Computed values

Calculations on rhombohedral Tc₂CrLiO₆ (R3, no. 146) with r²SCAN+U yield a net moment of 3.0 μB/formula unit.
Calculations on LiLuMo3O8 (P63mc) with r²SCAN yield a net moment of 0.00 μB/formula unit.
With r²SCAN, we obtain for orthorhombic Al₄Zr₆N₃ (Cmcm, no. 63) a net moment of 0.00 μB/formula unit.
With SCAN, we obtain for orthorhombic CrMoO₄ (Cmmm, no. 65) a net moment of 0.00 μB/formula unit.
Calculations on monoclinic BiGdSO₂ (Cm, no. 8) with SCAN0 (remark: another spin order may be lower) yield a net moment of 7.0 μB/formula unit.
With r²SCAN, we obtain for cubic FeV₆Si (Pm3̄, no. 200) a net moment of 0.00 μB/formula unit.
With r²SCAN, we obtain for Pb2MnO4 (P-421c) (remark: in its own antiferromagnetic order) a net moment of 0.00 μB/formula unit.
With r²SCAN+rVV10, we obtain for tetragonal SrAtF (P4/nmm, no. 129) a net moment of 0.00 μB/formula unit.
With r²SCAN, we obtain for delta-UO₃ a net moment of 0.00 μB/formula unit.
With r²SCAN+rVV10, we obtain for Ba3UTe7 (Imm2) a net moment of 2.00 μB/formula unit.
With r²SCAN, we obtain for hexagonal AlFe₃Si₂ (P6/mmm, no. 191) a net moment of 0.00 μB/formula unit.
Calculations on Sc2Mn3Co (C2/m) with r²SCAN yield a net moment of 2.36 μB/formula unit.
With PBEsol+SOC, we obtain for trigonal VAgK₂Cl₆ (P3̄m1, no. 164) (remark: another spin order may be lower) a net moment of 2.0 μB/formula unit.
With r²SCAN+rVV10, we obtain for orthorhombic Al₂HgGeAs₄ (Pmn2₁, no. 31) a net moment of 0.00 μB/formula unit.
Calculations on rhombohedral PuEuN₂ (R3̄m, no. 166) with r²SCAN yield a net moment of 11.0 μB/formula unit.
With r²SCAN, we obtain for rhombohedral TcNd₆O₁₂ (R3̄, no. 148) (remark: 4f moments left out; the magnetic order is undecided) a net moment of 1.00 μB/formula unit.
With BEEF-vdW, we obtain for monoclinic Ni₆Pd₂Mn (C2/m, no. 12) (remark: another spin order may be lower) a net moment of 7.86 μB/formula unit.
With r²SCAN, we obtain for Na4OI2 (I4/mmm) a net moment of 0.00 μB/formula unit.
Calculations on NpPt2Ge2 (I4/mmm) with BEEF-vdW (remark: not the ground state; doubtful: the run may have ended in a false, metastable or unconverged electronic or spin state) yield a net moment of 4.23 μB/formula unit.
Calculations on rhombohedral In₉Er₇O₂₄ (R3̄, no. 148) with DFT-LDA (remark: 4f moments left out) yield a net moment of 0.00 μB/formula unit.
Calculations on RhPd2CdPb2 (Cmmm) with r²SCAN yield a net moment of 0.00 μB/formula unit.
Calculations on Zr9Co7In14 (Fm-3m) with r²SCAN yield a net moment of 2.68 μB/formula unit.
With r²SCAN+rVV10, we obtain for HgSn2As2 (R-3m) a net moment of 0.00 μB/formula unit.
With r²SCAN+rVV10, we obtain for half-Heusler PtMgSb a net moment of 0.00 μB/formula unit.
Calculations on trigonal ScNiKCl₆ (P312, no. 149) with r²SCAN+U+rVV10 yield a net moment of 2.00 μB/formula unit.
With PBE0, we obtain for KSc(SO4)2 (Cm) a net moment of 0.00 μB/formula unit.
With GGA-PBE, we obtain for orthorhombic CoZrH₃ (Cmcm, no. 63) a net moment of 0.00 μB/formula unit.
Calculations on tetragonal AlCuPd₂ (I4/mmm, no. 139) with r²SCAN yield a net moment of 0.00 μB/formula unit.
With optB86b-vdW, we obtain for rhombohedral V₂NiF₁₂ (R3̄, no. 148) (remark: the magnetic order is undecided) a net moment of 2.00 μB/formula unit.
Calculations on monoclinic MoLi₂OF₅ (Cm, no. 8) with WC yield a net moment of 1.00 μB/formula unit.
With r²SCAN, we obtain for orthorhombic VNbLaB₆ (Amm2, no. 38) (remark: the magnetic order is undecided) a net moment of 0.00 μB/formula unit.
With r²SCAN+U, we obtain for rhombohedral ScMn₂BiO₆ (R3, no. 146) a net moment of 8.0 μB/formula unit.